Simulation summary

With DFT-HSE06, we obtain for holes trapped by the film itself in amorphous Si2N2O (mean across sites) (remark: this method failed its lab check in oxides; a learned potential made the glass) an effective correlation energy U for charge state +1 of 0.87 eV. With DFT-HSE06, we obtain for Te at the Al position in amorphous Al2O3 (mean across sites) (remark: this method failed its lab check; a learned potential made the glass) an effective correlation energy U for charge state +2 of -0.52 eV and an effective correlation energy U for charge state +1 of 3.33 eV. With DFT-HSE06, we obtain for electrons trapped by the film itself in amorphous Al2HfO5 (mean across sites) (remark: this method failed its lab check; a learned potential made the glass) an effective correlation energy U for charge state -1 of 0.01 eV.